Computed values

compound	space group	experiment	theory	remark	result
monoclinic manganous pyrophosphate (Mn2P2O7)	P2_1/c	Mn2P2O7 (C2/m): density = 3.707 g/cm³ (298 K)	r²SCAN+U	-	convex hull distance ΔE_hull 0.0 meV/atom; mass density 3.74 g/cc
tetragonal ErBi2O4I	P4/mmm	-	r2SCAN	4f levels left out	convex hull distance ΔE_hull 0.0 meV/atom; mass density 8.82 g/cc; spin-orbit-corrected formation energy per atom -2.020 eV/atom
orthorhombic C8H13NO5S	Cmc2_1	-	r²SCAN+rVV10	-	convex hull distance ΔE_hull 234 meV/atom; cohesive energy E_c 4.48 eV/atom; mass density 1.57 g/cc
orthorhombic RbBi3S5	Pnma	-	r²SCAN+rVV10	-	convex hull distance ΔE_hull 0.0 meV/atom; cohesive energy E_c 3.33 eV/atom; mass density 5.75 g/cc; spin-orbit-corrected formation energy per atom -0.568 eV/atom
tetragonal ZnNi2O4	I4_1/a	-	r²SCAN+U	-	convex hull distance ΔE_hull 0.0 meV/atom; mass density 5.95 g/cc
monoclinic C10H18CaCl2F2N2O4	P2_1	-	r²SCAN+rVV10	-	convex hull distance ΔE_hull 206 meV/atom; cohesive energy E_c 4.45 eV/atom; mass density 1.51 g/cc
monoclinic CsRbWS4	P2_1/m	-	r²SCAN+rVV10	-	convex hull distance ΔE_hull 5 meV/atom; cohesive energy E_c 4.38 eV/atom; mass density 4.00 g/cc; spin-orbit-corrected formation energy per atom -1.180 eV/atom
monoclinic CeCo2CmO6	P2_1	-	r²SCAN+U	-	convex hull distance ΔE_hull 67 meV/atom; mass density 8.53 g/cc; net magnetic moment 6 μB per formula unit
C6H9BBr3P	P21/c	-	r²SCAN+rVV10	-	convex hull distance ΔE_hull 176 meV/atom; cohesive energy E_c 4.19 eV/atom; mass density 2.21 g/cc
tetragonal Rb2Mg2HF5	P4/mmm	-	r2SCAN	-	convex hull distance ΔE_hull 10 meV/atom; cohesive energy E_c 4.16 eV/atom; mass density 3.90 g/cc
triclinic Mn3TeO8	P1	-	r²SCAN+U	-	convex hull distance ΔE_hull 29 meV/atom; mass density 5.63 g/cc; spin-orbit-corrected formation energy per atom -1.672 eV/atom
rhombohedral Li2SrCaBr6	R3	-	r²SCAN+rVV10	-	convex hull distance ΔE_hull 34 meV/atom; cohesive energy E_c 3.71 eV/atom; mass density 3.64 g/cc
tetragonal AgHg2BSe4	I-4	-	r²SCAN+rVV10	-	convex hull distance ΔE_hull 49 meV/atom; cohesive energy E_c 2.88 eV/atom; mass density 7.31 g/cc; spin-orbit-corrected formation energy per atom -0.168 eV/atom
orthorhombic BaTb2S4	Pnma	density = 5.32 g/cm³ (CaFe2O4 type, X-ray density)	r²SCAN+rVV10	4f levels left out	convex hull distance ΔE_hull 0.0 meV/atom; mass density 5.40 g/cc
trigonal CaFeTeO6	P312	-	r²SCAN+U	-	convex hull distance ΔE_hull 33 meV/atom; mass density 4.65 g/cc; spin-orbit-corrected formation energy per atom -1.812 eV/atom
trigonal SrYAgBr6	P-31c	-	r²SCAN+rVV10	-	convex hull distance ΔE_hull 32 meV/atom; cohesive energy E_c 3.86 eV/atom; mass density 4.33 g/cc